PtSbS (P213) by DFT (r2SCAN) => photon-energy span of the hyperbolic band 0.00 eV, CIELAB chroma C*_ab 5, lightness L* 69, redness (a*) -5, b* (yellowness/blueness) -2, smallest principal plasma frequency ħω_p 2.64 eV